r2SCAN+rVV10 run on C6H9N3O2 [P212121] finished: unit cell volume (Z = 4) = 670.4 Å³, volume per atom = 8.380 Å³